Computed values

Task: estimate the optB88-vdW result for Pd3Si [Pnma].
Answer: E$_{form}$ -0.55 eV/atom
Experiment gives Pd3Si (Pnma) a formation enthalpy of -0.655 eV/atom (298 K).

Task: estimate the r2SCAN+rVV10 result for Ta3Bi [Pm-3n].
Answer: E$_{form}$ 0.18 eV/atom

Task: estimate the rMS-RPBEl result for hexagonal magnesium platinum gallium germanide (Mg$_{4}$Pt$_{2}$GaGe) [P-6m2, no. 187] (remark: doubtful: it includes the strain energy of another functional's geometry).
Answer: E$_{form}$ -0.65 eV/atom

Task: estimate the WC result for trigonal HgMn$_{3}$Se$_{3}$Te [P3m1, no. 156] (remark: not the ground state; doubtful: it includes the strain energy of another functional's geometry).
Answer: E$_{form}$ -0.10 eV/atom

Q: What does HSE06 give for LuAl [Pm-3m]?
A: The E$_{form}$ is -0.43 eV/atom.

Q: What does r2SCAN+U give for triclinic manganese tungsten oxide (Mn$_{2}$WO$_{5}$) [P-1, no. 2]?
A: The E$_{form}$ is -2.17 eV/atom.

Task: estimate the r²SCAN result for Bi3RhO7 [C2221].
Answer: E$_{form}$ -1.12 eV/atom

Task: estimate the SevenNet-l3i5+D3(BJ) (machine-learned potential) result for LiSb3O4Br2 [Amm2].
Answer: E$_{form}$ -1.44 eV/atom

Q: What does r2SCAN+SOC give for orthorhombic intermetallic Ag$_{2}$Cu$_{7}$ [Immm, no. 71] (remark: doubtful: it includes the strain energy of another functional's geometry)?
A: The E$_{form}$ is 0.06 eV/atom.

Task: estimate the vdW-DF-cx result for W3Mo3S20 [Pm].
Answer: E$_{form}$ -0.62 eV/atom

Task: estimate the PBEsol result for trigonal strontium scandium zirconium oxide (SrSc$_{2}$ZrO$_{6}$) [P-3m1, no. 164].
Answer: E$_{form}$ -3.32 eV/atom

Q: What does B3LYP give for tetragonal copper iron selenide (CuFeSe$_{2}$) [P-42m, no. 111]?
A: The E$_{form}$ is -0.49 eV/atom.

Task: estimate the r2SCAN+U result for tetragonal nickel molybdenum oxide (Ni$_{2}$MoO$_{6}$) [P4$_{2}$/mnm, no. 136].
Answer: E$_{form}$ -1.31 eV/atom

Q: What does AM05 give for cubic intermetallic Lu$_{2}$AgSn [Fm-3m, no. 225]?
A: The E$_{form}$ is -0.45 eV/atom.

Task: estimate the r2SCANh result for Li27Mg6Mn5N22 [P1].
Answer: E$_{form}$ -0.62 eV/atom

Task: estimate the LDA result for HfAuAl [P63/mmc] (remark: doubtful: it includes the strain energy of another functional's geometry).
Answer: E$_{form}$ -0.58 eV/atom